Calculations on Sc2PAs [P63/mmc] with r2SCAN meta-GGA yield a cell volume of 159.4 Å³, a number of formula units Z of 2 and a volume per atom of 19.93 Å³.